Cu2O (space group Pn-3m), +1% biaxial strain in the (001) plane, other dimensions held | HSEsol | calculated minimum vertical band gap 2.007 eV; vs lab value: unstrained Cu2O (cuprite, Pn-3m): band gap 2.0 eV